DFT results

When Ni6In2C (space group Fm-3m) is calculated with r²SCAN, the 2p orbital population per C atom (occupied states) is 3.4 and the E$_F$-referenced center of mass of the occupied C 2p partial DOS is -5.90 eV. When Mo2Ni5Ir2 (space group P-1) is calculated with r²SCAN, the 4d orbital population per Mo atom (occupied states) is 5.3, the E$_F$-referenced center of mass of the occupied Mo 4d partial DOS is -3.33 eV, the 3d orbital population per Ni atom (occupied states) is 8.8, the E$_F$-referenced center of mass of the occupied Ni 3d partial DOS is -2.03 eV, the 5d orbital population per Ir atom (occupied states) is 7.9 and the E$_F$-referenced center of mass of the occupied Ir 5d partial DOS is -3.81 eV. We ran r²SCAN on CaIr12B6 (space group R-3m) and found that its 5d orbital population per Ir atom (occupied states) is 7.8, its E$_F$-referenced center of mass of the occupied Ir 5d partial DOS is -3.88 eV, its 2p orbital population per B atom (occupied states) is 2.6 and its E$_F$-referenced center of mass of the occupied B 2p partial DOS is -5.46 eV. When orthorhombic Bi$_2$Ba$_3$O (space group Cmcm, No. 63) is calculated with r²SCAN+rVV10, the 5p orbital population per Ba atom (occupied states) is 5.9, the E$_F$-referenced center of mass of the occupied Ba 5p partial DOS is -13.28 eV, the 6s orbital population per Bi atom (occupied states) is 1.9, the E$_F$-referenced center of mass of the occupied Bi 6s partial DOS is -9.97 eV, the 6p orbital population per Bi atom (occupied states) is 4.3 and the E$_F$-referenced center of mass of the occupied Bi 6p partial DOS is -1.32 eV. We ran r²SCAN on LiMg4Ru2H13 (space group P63/mmc) and found that its 4d orbital population per Ru atom (occupied states) is 7.9, its Ru 4d-band center vs. VBM (occupied states) is -1.29 eV, its 1s orbital population per H atom (occupied states) is 1.4 and its H 1s-band center vs. VBM (occupied states) is -3.01 eV. We ran r²SCAN+rVV10 on monoclinic TlRb$_3$Cs$_2$Br$_6$ (space group C2/m, No. 12) and found that its 5p orbital population per Cs atom (occupied states) is 6.0, its Cs 5p-band center vs. VBM (occupied states) is -6.72 eV, its 4p orbital population per Rb atom (occupied states) is 6.0, its Rb 4p-band center vs. VBM (occupied states) is -9.22 eV, its 6s orbital population per Tl atom (occupied states) is 2.0 and its Tl 6s-band center vs. VBM (occupied states) is -3.24 eV. We ran r²SCAN on tetragonal IrMnYGe$_2$ (space group I$\bar{4}$m2, No. 119) and found that its 4d orbital population per Y atom (occupied states) is 2.2, its E$_F$-referenced center of mass of the occupied Y 4d partial DOS is -2.82 eV, its 3d orbital population per Mn atom (occupied states) is 5.6, its E$_F$-referenced center of mass of the occupied Mn 3d partial DOS is -3.10 eV, its 5d orbital population per Ir atom (occupied states) is 8.1 and its E$_F$-referenced center of mass of the occupied Ir 5d partial DOS is -3.24 eV. When triclinic Bi$_4$B$_4$O$_{14}$ (space group P$\bar{1}$, No. 2) is calculated with r²SCAN, the 2p orbital population per O atom (occupied states) is 4.8 and the O 2p-band center vs. VBM (occupied states) is -3.18 eV. We ran r²SCAN on orthorhombic Au$_{14}$MnSb (space group Amm2, No. 38) and found that its 3d orbital population per Mn atom (occupied states) is 5.5, its E$_F$-referenced center of mass of the occupied Mn 3d partial DOS is -3.69 eV, its 5d orbital population per Au atom (occupied states) is 9.8, its E$_F$-referenced center of mass of the occupied Au 5d partial DOS is -4.38 eV, its 5s orbital population per Sb atom (occupied states) is 1.8 and its E$_F$-referenced center of mass of the occupied Sb 5s partial DOS is -9.70 eV. We ran r²SCAN+rVV10 on C3H9N3O3 (space group P-1) and found that its 2p orbital population per C atom (occupied states) is 2.8, its C 2p-band center vs. VBM (occupied states) is -4.31 eV, its 1s orbital population per H atom (occupied states) is 0.6, its H 1s-band center vs. VBM (occupied states) is -5.63 eV, its 2p orbital population per O atom (occupied states) is 4.5 and its O 2p-band center vs. VBM (occupied states) is -2.84 eV. When rhombohedral La$_2$(C$_3$H$_2$O$_6$)$_3$·6H$_2$O (space group R32, No. 155) is calculated with r²SCAN+rVV10, the 5d orbital population per La atom (occupied states) is 1.1, the La 5d-band center vs. VBM (occupied states) is -3.94 eV, the 4f orbital population per La atom (occupied states) is 0.2, the La 4f-band center vs. VBM (occupied states) is -2.74 eV, the 1s orbital population per H atom (occupied states) is 0.4 and the H 1s-band center vs. VBM (occupied states) is -7.07 eV. When triclinic C$_{24}$H$_{40}$FeN$_2$O$_4$ (space group P$\bar{1}$, No. 2) is calculated with r²SCAN+rVV10, the 2p orbital population per C atom (occupied states) is 2.9, the C 2p-band center vs. VBM (occupied states) is -5.44 eV, the 2p orbital population per O atom (occupied states) is 4.7 and the O 2p-band center vs. VBM (occupied states) is -3.73 eV. We ran r²SCAN on ScNi (space group Pm-3m) and found that its 3d orbital population per Sc atom (occupied states) is 2.0, its E$_F$-referenced center of mass of the occupied Sc 3d partial DOS is -2.22 eV, its 3d orbital population per Ni atom (occupied states) is 8.9 and its E$_F$-referenced center of mass of the occupied Ni 3d partial DOS is -2.12 eV. We ran r²SCAN+rVV10 on triclinic C$_6$H$_{12}$N$_2$O$_4$Pd (space group P$\bar{1}$, No. 2) and found that its 2p orbital population per N atom (occupied states) is 4.0, its N 2p-band center vs. VBM (occupied states) is -5.78 eV, its 1s orbital population per H atom (occupied states) is 0.6, its H 1s-band center vs. VBM (occupied states) is -5.62 eV, its 4d orbital population per Pd atom (occupied states) is 8.7 and its Pd 4d-band center vs. VBM (occupied states) is -1.18 eV. When orthorhombic Al$_3$Y$_3$Ge$_2$ (space group Cmcm, No. 63) is calculated with r²SCAN, the 4p orbital population per Ge atom (occupied states) is 3.1 and the E$_F$-referenced center of mass of the occupied Ge 4p partial DOS is -3.35 eV. We ran r²SCAN+rVV10 on triclinic C$_{18}$H$_{14}$N$_2$O$_3$S (space group P$\bar{1}$, No. 2) and found that its 2p orbital population per N atom (occupied states) is 2.7, its N 2p-band center vs. VBM (occupied states) is -6.47 eV, its 3p orbital population per S atom (occupied states) is 1.4 and its S 3p-band center vs. VBM (occupied states) is -8.35 eV. We ran r²SCAN+rVV10 on monoclinic BaP$_2$S$_6$ (space group C2/c, No. 15) and found that its 5p orbital population per Ba atom (occupied states) is 6.0, its Ba 5p-band center vs. VBM (occupied states) is -12.45 eV, its 3p orbital population per P atom (occupied states) is 2.8, its 3p orbital population per S atom (occupied states) is 4.6 and its S 3p-band center vs. VBM (occupied states) is -2.43 eV. We ran r²SCAN+rVV10 on Ca3BiBr3 (space group Pm-3m) and found that its 6s orbital population per Bi atom (occupied states) is 1.8, its Bi 6s-band center vs. VBM (occupied states) is -9.74 eV, its 6p orbital population per Bi atom (occupied states) is 5.1, its Bi 6p-band center vs. VBM (occupied states) is -0.95 eV, its 4p orbital population per Br atom (occupied states) is 5.8 and its Br 4p-band center vs. VBM (occupied states) is -3.84 eV. When trigonal Bi$_2$RhNi (space group P$\bar{3}$m1, No. 164) is calculated with r²SCAN, the 3d orbital population per Ni atom (occupied states) is 8.9, the E$_F$-referenced center of mass of the occupied Ni 3d partial DOS is -1.81 eV, the 4d orbital population per Rh atom (occupied states) is 8.5, the E$_F$-referenced center of mass of the occupied Rh 4d partial DOS is -2.47 eV, the 6s orbital population per Bi atom (occupied states) is 1.8 and the E$_F$-referenced center of mass of the occupied Bi 6s partial DOS is -11.41 eV. We ran r²SCAN+U on orthorhombic BaTm2NiO5 (space group Immm) and found that its 2p orbital population per O atom (occupied states) is 5.1 and its O 2p-band center vs. VBM (occupied states) is -2.60 eV. We ran r²SCAN on monoclinic GaCa$_2$GeN (space group P2$_1$/m, No. 11) and found that its 4s orbital population per Ga atom (occupied states) is 1.0, its Ga 4s-band center vs. VBM (occupied states) is -7.67 eV, its 4p orbital population per Ga atom (occupied states) is 1.9, its Ga 4p-band center vs. VBM (occupied states) is -4.10 eV, its 4s orbital population per Ge atom (occupied states) is 1.4 and its Ge 4s-band center vs. VBM (occupied states) is -8.42 eV. We ran r²SCAN+U on trigonal VPuTlCl$_6$ (space group P$\bar{3}$1c, No. 163) and found that its 6s orbital population per Tl atom (occupied states) is 2.0, its Tl 6s-band center vs. VBM (occupied states) is -4.24 eV, its 6p orbital population per Tl atom (occupied states) is 0.6, its 6d orbital population per Pu atom (occupied states) is 1.7, its 5f orbital population per Pu atom (occupied states) is 5.2 and its Pu 5f-band center vs. VBM (occupied states) is -1.06 eV. When orthorhombic BaTlCs$_2$Br$_5$ (space group Cmc2$_1$, No. 36) is calculated with r²SCAN+rVV10, the 5p orbital population per Cs atom (occupied states) is 6.0, the Cs 5p-band center vs. VBM (occupied states) is -7.60 eV, the 6s orbital population per Tl atom (occupied states) is 2.0, the Tl 6s-band center vs. VBM (occupied states) is -3.86 eV, the 6p orbital population per Tl atom (occupied states) is 0.9 and the 5p orbital population per Ba atom (occupied states) is 6.0. When monoclinic Sm$_3$Si$_2$O$_6$Cl$_5$ (space group C2/m, No. 12) is calculated with r²SCAN, the 3p orbital population per Cl atom (occupied states) is 5.5 and the Cl 3p-band center vs. VBM (occupied states) is -1.07 eV.